r²SCAN run on Sr2Rh2Zn (Immm) finished: zinc electric field gradient (V_zz) = 8.76 ×10²¹ V/m², quadrupole asymmetry parameter for zinc = 0.55, unsigned quadrupole coupling constant (QCC) of Zn = 25.8 MHz, max. NQR freq. (Zn) = 7.37 MHz
r2SCAN+rVV10 run on Na3LuBr6 (P-31c) finished: energy above hull (E_hull) = 7 meV per atom, atomisation energy per atom = 3.59 eV per atom, density ρ = 4.02 g/cm³
r2SCAN+rVV10 run on wurtz-kesterite Ag2CdSnS4 finished: 5p-projected electron count per Sn site in the occupied bands = 2.0, 3p-projected electron count per S site in the occupied bands = 4.9, centroid of the occupied S 3p PDOS (E_VBM = 0) = -2.91 eV
HSE run on β-InSe, iodine-on-selenium substitution (remark: further charges may be stable) finished: (1+/0) CTL above the VBM = 1.18 eV, donor ionization energy (1+/0) = 0.02 eV
r²SCAN run on YPdZn (Cmcm) finished: bare intraband plasma frequency ħω_p = 4.81 eV, minimum principal-axis bare plasma energy ħω_p,min = 4.08 eV, first (lowest) plasmon energy = 11.43 eV, plasmonic figure of merit −ε′/ε″ at 633 nm = 0.73, solar absorptance α_s (opaque) = 36 %, light transmittance τ_v of a 10 nm layer = 38 %
r²SCAN run on O3-type NaTiS2 finished: Bader partial charge averaged over Na sites = 0.86 e, Bader partial charge averaged over Ti sites = 1.74 e, Bader partial charge averaged over S sites = -1.30 e
r²SCAN run on Ge(001)/Ti2AlN interface finished: areal energy density of the interface = -0.30 J/m²
r²SCAN run on Ti4GeAsN2 (P-6m2) finished: 4s-projected electron count per As site in the occupied bands = 1.6, barycentre of the filled part of the As 4s band referenced to the Fermi energy = -11.78 eV, 4p-projected electron count per As site in the occupied bands = 3.6, barycentre of the filled part of the As 4p band referenced to the Fermi energy = -3.82 eV, 2p-projected electron count per N site in the occupied bands = 4.1, barycentre of the filled part of the N 2p band referenced to the Fermi energy = -5.60 eV
r2SCAN+D3(BJ) run on Hf2VSnS8 (P2/m), sheet, 1 layer finished: energy of cleavage = 0.32 J/m²
r²SCAN run on TiIr2Al8 (Immm) finished: real part of the dielectric constant at a wavelength of 633 nm = 6.6, ε_2 at 633 nm = 20
r²SCAN run on Fe6Co5Ir (Immm) finished: orbital-resolved DOS at E_F for Fe 3d (eV⁻¹ per Fe atom) = 0.48, orbital-resolved DOS at E_F for Co 3d (eV⁻¹ per Co atom) = 0.17, orbital-resolved DOS at E_F for Ir 5d (eV⁻¹ per Ir atom) = 0.26
r²SCAN run on Cu2BSe3 (Cmc21) finished: copper electric field gradient (V_zz) = -1.41 ×10²¹ V/m², quadrupole asymmetry parameter for copper = 0.29, unsigned quadrupole coupling constant (QCC) of Cu = 7.48 MHz, max. NQR freq. (Cu) = 3.79 MHz, boron electric field gradient (V_zz) = 0.55 ×10²¹ V/m², quadrupole asymmetry parameter for boron = 0.51
r2SCAN+U run on MgIn2VO6 (P1) finished: m*_DOS (electrons) = 1.6 m0, 300 K effective density of conduction-band states N_C = 4.9e+19 per cm³, energy of the next same-spin conduction band above the lowest conduction band = 0.32 eV, energy separation to the opposite-spin conduction band minimum = 0.75 eV, effective hole mass = 4.8 m0, m*_DOS,h = 4.8 m0
r²SCAN run on Lu10CuAu (I4/mmm) finished: atomic volume = 26.6 Å³ per atom
HSE run on Na2MgSn (P63/mmc) finished: calculated band gap = 0.27 eV
r²SCAN run on Sc3PdAl12 (P4/mmm) finished: hyperbolic bandwidth = 0.00 eV, avg. Im ε_inter for λ from 800 to 2500 nm = 41
r²SCAN run on Nb2RuPtSn2 (I-42d) finished: vib. free energy (50 K) = 31 meV per atom, vib. free energy (100 K) = 28 meV per atom, vib. free energy (200 K) = 10 meV per atom, vib. free energy (298 K) = -19 meV per atom, vib. free energy (600 K) = -150 meV per atom, vib. free energy (1000 K) = -384 meV per atom
r2SCAN+U run on NaCrV2O7 (C2) finished: nearest-neighbour V–O distance = 1.68 Å, nearest-neighbour Cr–O distance = 1.97 Å, nearest-neighbour Na–O distance = 2.25 Å
r²SCAN run on K2TiF8 (C2/m) finished: shortest F–F distance = 1.41 Å, nearest-neighbour Ti–F distance = 1.86 Å, nearest-neighbour K–F distance = 2.63 Å
r²SCAN run on Nb2PdCu (P4/mmm) finished: reflectance at 450 nm = 49 %, reflectance at 550 nm = 60 %, reflectance at 633 nm = 69 %, reflectance at 650 nm = 70 %
r²SCAN run on Yb2O2(CN2) (P-3m1), at a temperature of 300 K finished: phonon frequency below which 50% of the heat is carried for a grain size of 100 nm = 84 1/cm, phonon frequency below which 90% of the heat is carried for a grain size of 100 nm = 172 1/cm
PET-MAD-S 1.6+D3(BJ) (machine-learned potential) run on Sr2CuBi (Fm-3m) finished: enthalpy of formation = -0.53 eV per atom
HSE run on ZrPtAg (I4mm), lattice parameters set to TiPtAg values finished: lowest zone-center optical phonon frequency (negative if imaginary) = 157.5 1/cm
r2SCAN+rVV10 run on CsYTiSe4 (P21/m) finished: cesium electric field gradient (V_zz) = -5.00 ×10²¹ V/m², quadrupole asymmetry parameter for cesium = 0.90, unsigned quadrupole coupling constant (QCC) of Cs = 0.415 MHz, max. NQR freq. (Cs) = 0.081 MHz, yttrium electric field gradient (V_zz) = 6.02 ×10²¹ V/m², quadrupole asymmetry parameter for yttrium = 0.86